formula & symmetry & method & result \\
\hline
V$_{2}$Ir$_{3}$Al & P4/mmm, No. 123 & DFT (PBEsol) & volume of the conventional unit cell 80.73 Å³; number of formula units Z 1 \\
V$_{8}$NiPd$_{2}$Pt & C2/m, No. 12 & hybrid DFT (HSE06) & volume of the conventional unit cell (Z = 2) 317.6 Å³ \\
MoCoGaC & P-3m1 & DFT (PBEsol) & volume of the conventional unit cell 92.51 Å³; number of atoms in the cell 8 \\
Ti$_{4}$FeCo & Cmmm, No. 65 & DFT (r2SCAN) & volume of the conventional unit cell (Z = 2) 173.3 Å³ \\
NdAlGe & I4$_{1}$md, No. 109 & r2SCAN+rVV10 & volume of the conventional unit cell (12 atoms) 264.5 Å³; volume per atom 22.04 Å³ \\
Co$_{4}$GeAs$_{3}$ & Pm, No. 6 & DFT (r2SCAN) & volume of the conventional unit cell (Z = 1) 104.0 Å³ \\
Ga$_{3}$O$_{3}$N & R$\bar{3}$m, No. 166 & DFT (r2SCAN) & volume of the conventional unit cell (hexagonal axes, Z = 6) 432.2 Å³ \\
MgZn$_{5}$S$_{3}$Se$_{3}$ & P3m1, No. 156 & DFT (PBEsol) & volume of the conventional unit cell 256.5 Å³; number of formula units Z 1 \\
HgCdS2 & Cm & r2SCAN0 & volume of the conventional unit cell 405.4 Å³; number of formula units Z 4; volume per atom 25.34 Å³ \\
InAl$_{2}$GaTeSe$_{3}$ & Cm, No. 8 & r2SCAN+D3(BJ) & volume of the conventional unit cell 442.9 Å³; number of formula units Z 2 \\
Mg4ReGa & F-43m & AM05 & volume of the conventional unit cell (24 atoms) 430.7 Å³ \\
Ca$_{4}$AuSnN$_{2}$ & Amm2, No. 38 & DFT (LDA) & volume of the conventional unit cell 312.3 Å³; number of formula units Z 2 \\
In$_{2}$Ge$_{2}$Te$_{5}$ & P$\bar{3}$m1, No. 164 & r2SCAN+rVV10 & volume of the conventional unit cell (9 atoms) 292.5 Å³ \\
MgCdGe2P4 & I-4 & DFT (PBE) & volume of the conventional unit cell 365.6 Å³; number of atoms in the cell 16 \\
BaAs$_{2}$P & C2/m, No. 12 & DFT (LDA) & volume of the conventional unit cell (Z = 4) 405.4 Å³ \\
LaTh$_{2}$ & I4/mmm, No. 139 & DFT (r2SCAN) & volume of the conventional unit cell 199.3 Å³; number of formula units Z 2 \\
RbSrCl₃ & No. 148 & r2SCAN+rVV10 & volume of the conventional unit cell (hexagonal axes) 1058 Å³; number of formula units Z 6 \\
inverse perovskite Ba$_{3}$PbO & - & rSCAN & volume of the conventional unit cell (Z = 1) 167.3 Å³ \\
scandium niobate & P2$_{1}$/c, No. 14 & DFT (r2SCAN) & volume of the conventional unit cell (Z = 2) 142.7 Å³ \\
Ca3AuN & Pm-3m & optB88-vdW & volume of the conventional unit cell (Z = 1) 110.1 Å³ \\
Ba$_{2}$ZnV$_{2}$O$_{8}$ & P2$_{1}$/c, No. 14 & DFT (PBE) & volume of the conventional unit cell (Z = 4) 818.5 Å³ \\
Ta$_{4}$NiCo & I422, No. 97 & EAM (force field) & volume of the conventional unit cell 187.0 Å³; number of formula units Z 2 \\
Na3Bi & Fm-3m & r2SCAN+rVV10 & volume of the conventional unit cell 432.8 Å³; number of formula units Z 4 \\
CdY & Pm$\bar{3}$m, No. 221 & DFT (PBEsol) & volume of the conventional unit cell 49.97 Å³; number of formula units Z 1; volume per atom 24.98 Å³ \\
GaSc$_{2}$N$_{3}$ & P3m1, No. 156 & CHGNet 0.3.0+D3(BJ) (machine-learned potential) & volume of the conventional unit cell (6 atoms) 79.98 Å³ \\
GaB$_{3}$N$_{4}$ & Pm, No. 6 & DFT (r2SCAN) & volume of the conventional unit cell 62.29 Å³; number of atoms in the cell 8; volume per atom 7.787 Å³ \\
rhodium & - & vdW-DF-C09 & volume of the conventional unit cell 54.53 Å³; number of atoms in the cell 4 \\
CuMn$_{2}$GeO$_{6}$ & R3, No. 146 & DFT (PBEsol) & volume of the conventional unit cell (hexagonal axes) 292.0 Å³; number of formula units Z 3 \\
Th$_{2}$ZrPt$_{3}$Sn$_{3}$ & Imm2, No. 44 & DFT (r2SCAN) & volume of the conventional unit cell 444.1 Å³; number of atoms in the cell 18; volume per atom 24.67 Å³ \\
HfZr$_{2}$PtSe$_{8}$ & P2/m, No. 10 & PET-OMat-S+D3(BJ) (machine-learned potential) & volume of the conventional unit cell 278.7 Å³; number of formula units Z 1 \\
Pd$_{3}$Fe & Pmmn, No. 59 & DFT (PBE) & volume of the conventional unit cell (8 atoms) 118.0 Å³ \\
GaAlSTeSe & P1, No. 1 & DFT (PBEsol) & volume of the conventional unit cell 258.6 Å³; number of atoms in the cell 10 \\